| formula | symmetry | theory | result |
|---|---|---|---|
| gamma-Ge3N4 | - | DFT-LDA | unit cell volume (56 atoms) 538.9 Å³ |
| monoclinic C10H8Br2Fe | P21 | SCAN+rVV10 | volume of the unit cell (42 atoms) 467.7 Å³ |
| orthorhombic Sr2NiAu3Zn4 | Amm2 | GGA-PBEsol | unit cell volume (20 atoms) 397.1 Å³ |
| KCl | - | optB88-vdW | unit cell volume (8 atoms) 243.9 Å³ |
| BiTaNb2S6 | P6322 | HSE06 hybrid DFT | cell volume V (20 atoms) 409.4 Å³ |
| monoclinic Ba6SbB3S12 | P21/c | HSE06+D3 | unit cell volume 2141 Å³; number of formula units Z 4 |
| HfZrTi2N4 | R3m | GGA-PBE | unit cell volume (hexagonal axes) 258.7 Å³; number of formula units Z 3 |
| monoclinic ZrTiS6 | Pm | HSE06+D3(BJ) | unit cell volume (8 atoms) 148.7 Å³; volume per atom 18.59 Å³ |
| NaBe4As3 | P4/mmm | PET-OMAD-S (machine-learned potential) | unit cell volume (8 atoms) 128.8 Å³; volume per atom 16.10 Å³ |
| tetragonal CdGa2 | I4/mmm | WC | conventional cell volume 114.5 Å³; number of formula units Z 2; volume per atom 19.09 Å³ |
| hexagonal HfMoS2Te2 | P-6m2 | rVV10 | conventional cell volume (6 atoms) 145.9 Å³; volume per atom 24.32 Å³ |
| W2Re2TeSSe6 | Pm | r2SCAN+rVV10 | cell volume (12 atoms) 250.8 Å³ |
| MgZnO2 | Pmmn | MACE-MPA-0 (machine-learned potential) | volume of the conventional unit cell (8 atoms) 79.30 Å³ |
| CuInZrSe3 | Cmcm | r2SCAN+rVV10 | unit-cell volume (Z = 4) 546.0 Å³; volume per atom 22.75 Å³ |
| rhombohedral HfZr2NbZn8 | R3m | r2SCAN meta-GGA | cell volume (hexagonal axes, 36 atoms) 575.3 Å³ |
| tetragonal IrNi2ZnB | P4/mmm | HSEsol | unit cell volume (Z = 1) 56.78 Å³ |
| SnGeO4 | Pnc2 | DFT-LDA | unit cell volume 123.2 Å³; number of formula units Z 2; volume per atom 10.27 Å³ |
| trigonal Y2AlN3 | P-3m1 | rSCAN | unit-cell volume 74.70 Å³; number of formula units Z 1 |
| monoclinic CaLa2Ni4Ga2 | C2/m | GGA-PBEsol | volume of the conventional unit cell (Z = 2) 336.4 Å³ |
| orthorhombic CaCdS2O8 | Amm2 | SevenNet-l3i5 (machine-learned potential) | cell volume V 312.6 Å³; number of atoms in the cell 24 |
| monoclinic MnSbO4 | P2/c | GGA-PBEsol | volume of the unit cell 129.9 Å³; number of atoms in the cell 12; volume per atom 10.82 Å³ |
| tetragonal Ag2HgO2 | P41212 | r2SCAN meta-GGA | unit-cell volume 324.0 Å³; number of formula units Z 4 |
| clinopyroxene CaCoSi2O6 | - | r2SCAN+U+rVV10 | volume of the unit cell 440.0 Å³; number of atoms in the cell 40 |
| tetragonal MgCdSn2Sb4 | I-4 | HISS | unit-cell volume (48 atoms) 1641 Å³ |
| tetragonal Ce2Mn2SiGe | P4mm | r2SCAN meta-GGA | unit-cell volume (6 atoms) 113.2 Å³ |
| tetragonal Sr3PbSe4 | P4/nmm | r2SCAN+rVV10 | unit-cell volume 481.0 Å³; number of atoms in the cell 16 |
| monoclinic BiThO3(IO3) | Pc | r2SCAN+D4 | unit cell volume 274.3 Å³; number of formula units Z 2 |
| B20 RuGe | P213 | r2SCAN meta-GGA | unit-cell volume (8 atoms) 114.4 Å³ |
| monoclinic Y2NCl3 | C2/c | GGA-PBE | cell volume V (24 atoms) 535.2 Å³ |
| monoclinic Y6C3SeS2 | C2/m | SevenNet-l3i5 (machine-learned potential) | unit-cell volume 465.5 Å³; number of atoms in the cell 24; volume per atom 19.40 Å³ |
| monoclinic In4S4SeTe | C2/m | GGA-PBEsol | unit-cell volume 455.2 Å³; number of formula units Z 2 |
| CoThI6 | R3 | r2SCAN+U+rVV10 | unit cell volume (hexagonal axes) 961.4 Å³; number of formula units Z 3 |